Crystal, Symmetry, System, Theory, Remark, Result
TiVO4, "I-4m2, No. 119", "(100) facet, 7.5 Å film", DFT-PBEsol, -, WF 4.74 eV
CsNaRu3As3, "P4mm, No. 99", -, r2SCAN+rVV10, -, net spin moment 0.00 μB/atom
NbBS, "P-3m1, No. 164", -, r2SCAN+rVV10, -, monolayer ionization potential 5.81 eV; vacuum level difference across the freestanding monolayer 0.00 eV; calculated band gap shift of the free-standing single layer relative to the bulk 0.00 eV; areal magnetization of an isolated monolayer 0 μB per nm²; layer exfoliation energy 24.0 meV/Å^2
Ti2RuMo, "P4/mmm, No. 123", -, DFT-PBEsol, -, second-order elastic constant C13 136.8 GPa; second-order elastic constant C33 341.6 GPa; second-order elastic constant C44 75.27 GPa; νH 0.327; longitudinal wave velocity of the polycrystalline aggregate 6.210 km s⁻¹; transverse wave speed cT in a polycrystalline solid 3.150 km s⁻¹
Sc3In2N5, "C2/m, No. 12", "Ti substituting for Sc (Ti_Sc) (site 1 of 2), 1 in 9", revTPSS, doubtful, total spin moment ms of the cell 0.408 μ_B; highest spin moment of any atom 0.221 μ_B
Zr4PdAl, "I422, No. 97", -, DFT-PBE, -, ρ 6.70 g/cm³; energy relative to the most stable decomposition products 37 meV per atom; cohesive energy (E_coh) 5.72 eV/atom; DOS(EF) 1.15 per eV per atom
CoAl, "Pm-3m, No. 221", on the lattice of IrAl, DFT-PBEsol, -, average DOS within approximately ±0.2 eV of the Fermi level 0.593 states/eV per atom; average Fermi velocity 2.668 10⁵ m/s; highest spin moment of any atom 0.000 μ_B; orientationally averaged unscreened plasma frequency 3.662 eV; direction-averaged ρλ 17.90 10⁻¹⁶ Ω m²
orthorhombic CaZrO3, "Pnma, No. 62", -, DFT-PBEsol, without LO-TO splitting, top zone-centre optical mode 760 cm-1
Pt2CuZn, "R-3m, No. 166", no spin, DFT (r2SCAN), -, enthalpy of formation -0.41 eV/atom
NaTlO2, "R-3m, No. 166", at 1.5 GPa, DFT-PBEsol, -, electron effective mass m* 0.23 m_0
ScMg2Ga2Al5, "Cmmm, No. 65", -, DFT (r2SCAN), -, enthalpy of formation -0.20 eV/atom
Cr2AgC, "P-6m2, No. 187", -, DFT (r2SCAN), -, enthalpy of formation 0.21 eV/atom
NaSbTeO6, "P312, No. 149", temperature: 300, DFT (r2SCAN), -, "κL along the highest-κ direction at 300 K (r2SCAN, BTE) 17.48 W/(m·K); minimum over directions of the r2SCAN lattice thermal conductivity (LTC) at 300 K 2.00 W/(m·K); κL,max/κL,min (r2SCAN, 300 K) 8.7; κL (avg., isotopically pure, 300 K, r2SCAN-BTE) 12.50 W/(m·K); mode-averaged phonon linewidth normalized by frequency at 300 K with the r2SCAN meta-GGA 1.4 %; Wigner coherence term as a fraction of the total lattice thermal conductivity at 300 K (r2SCAN, Boltzmann transport) 1 %"
Pt2Se3Te, -, 2D slab, SCAN, doubtful, electron affinity χ 4.52 eV
AgC4N3, "Ima2, No. 46", -, DFT (r2SCAN), -, ρ 2.57 g/cm³; energy relative to the most stable decomposition products 507 meV per atom; cohesive energy (E_coh) 5.46 eV/atom
Li3BiH, Immm, -, optB86b-vdW, -, ρ 4.43 g/cm³; DOS(EF) 0.126 per eV per atom
HgMo6Se2S6, "R-3, No. 148", -, DFT (r2SCAN), -, calculated band gap 0.00 eV
LiSrN, Pnma, -, r2SCANh, -, calculated lowest direct bandgap 1.73 eV; ρ 3.65 g/cm³; energy relative to the most stable decomposition products -12 meV per atom
KAg2As, "I4/mmm, No. 139", -, "r2SCAN, of the electrons alone", -, refraction index 2.935
CoAl3, P4/mmm, -, PET-OMAD-S (machine-learned potential), -, GH 39.89 GPa; E_Hill 106.5 GPa; second-order elastic constant C11 239.2 GPa; second-order elastic constant C12 65.06 GPa; second-order elastic constant C13 53.96 GPa; second-order elastic constant C33 163.9 GPa
PbAl2S4, "Cccm, No. 66", -, DFT-PBEsol, -, longest center-to-vertex distance in the Al coordination polyhedron 2.293 angstrom
YNi12, I4/mmm, transition: Curie, PBE force theorem, -, Weiss constant θ from force-theorem Jij 250 K; spin-wave bandwidth (magnetic force theorem) 366 meV; magnon stiffness calculated with the force theorem 503 meV Å²
Zr3Ta5V16, "P3m1, No. 156", -, DFT (r2SCAN), -, K0 182 GPa
PtF2, "Pbca, No. 61", -, DFT (r2SCAN), -, volume per atom 13.3 Å³ per atom